Computed values

When a N vacancy next to substitutional S on the N site ($\mathrm{V_{N}}$–$\mathrm{S_{N}}$) in wurtzite aluminium nitride is calculated with HSE06 hybrid DFT (remark: S_N–v_N(+4) may not be converged), the net spin magnetic moment m$_{s}$ at defect charge +4 is 0 μB.